DFT results

As₂BaIn₂ in P2/m, temperature: 600, carriers: electrons, doping: 19
functional: r2SCAN meta-GGA
effective phonon energy for polar optical scattering: 19 meV
longitudinal modulus used as AMSET input: 84 GPa